DFT results

Within r2SCAN, La₄CO₂S (P2/m, no. 10) is found to have a L* value of 52, a CIE a* of 11, a color parameter b* of 8 and a C* of 13.

TiGa₃ (101) with an YNi₂ (110) overlayer was studied in r2SCAN+rVV10, where its work of separation equals 3.65 J/m², its shortest distance across the interface equals 2.31 Å and its contact potential equals -0.43 eV.

CoV₅O₁₂ (P1, no. 1) was studied in r2SCAN+U and HSE06, where its largest squared electromechanical coupling factor for thickness-shear vibration equals 2.6 %, its max. e31,f (clamped film) equals 0.42 C m⁻² and its highest figure of merit for piezoelectric energy harvesting equals 1.4 GPa.

Within HISS+SOC, a (100)-oriented surface of CdSnZn₂Te₄ (I-4, no. 82) (9.8 Å film) is found to have a calculated E_g^dir of 1.430 eV.

Y₄Ga₂O₉ (Pbcn, no. 60) was studied in r2SCAN, where its effective electron mass in the c direction equals 0.40 m_0, its m_e* along b equals 0.41 m_0 and its m_e* along a equals 0.43 m_0.

NiRh2Pd2 (P-3m1) was studied in r2SCAN, where its ε″ (interband, 3 eV) equals 14 and its ε″ (interband, 5 eV) equals 4.9.

Within SevenNet-l3i5 (machine-learned potential), a neutral interstitial C atom in Co₃Ni₄Cu (P2/m, no. 10) (32-atom cell, from the pure elements) is found to have a formation enthalpy of 0.58 eV.

Within HSE06, an interstitial H atom next to Nb substituting for Zr in monoclinic ZrO₂ (P2₁/c, no. 14) is found to have an E_bind (Nb_{Zr}⁺ + Hᵢ⁺ -> (Nb_{Zr}–Hᵢ)²⁺, energy released on pairing) of -0.11 eV, an E_bind (Nb_{Zr}⁰ + Hᵢ⁺ -> (Nb_{Zr}–Hᵢ)⁺, energy released on pairing) of 0.09 eV, an E_bind (Nb_{Zr}⁺ + Hᵢ⁻ -> (Nb_{Zr}–Hᵢ)⁰, energy released on pairing) of 0.67 eV, an E_bind (Nb_{Zr}⁰ + Hᵢ⁻ -> (Nb_{Zr}–Hᵢ)⁻, energy released on pairing) of 0.26 eV and an E_bind (Nb_{Zr}⁻ + Hᵢ⁻ -> (Nb_{Zr}–Hᵢ)²⁻, energy released on pairing) of -0.07 eV.

Within r2SCAN, PtSiSb (Pbca, no. 61) (at 600 K) is found to have a median mean free path of heat-carrying phonons of 55 nm, a median velocity of the phonons responsible for heat conduction of 2.4 km s⁻¹ and a median phonon scattering time for heat-carrying modes of 23 ps.

AuGaO₂ (R-3m, no. 166) (at 10 GPa) was studied in HSE06, where its a-axis lattice constant equals 2.950 Å, its unit cell dimension c equals 18.20 Å, its crystal density equals 10.85 g/cc, its ⟨d_NN⟩ equals 1.988 Å, its minimum first-shell coordination distance d_min of O equals 1.967 Å and its first-shell O bond distance (max.) equals 2.050 Å.

Al on Ti's site in Sr2TiO3F2 (P4/nmm) (in the growth that favours it most) was studied in r2SCAN with HSE06 band edges (remark: further charges may be stable), where its formation energy at the VBM for charge state -1 equals 2.07 eV.

Cs₂Li₂SnCl₆ (C2/m, no. 12) was studied in r2SCAN+rVV10, where its energy above the hull (EAH) equals 74 meV per atom, its cohesion energy equals 3.38 eV/atom, its crystal density equals 3.02 g/cc and its spin-orbit-corrected formation energy per atom equals -1.906 eV/atom.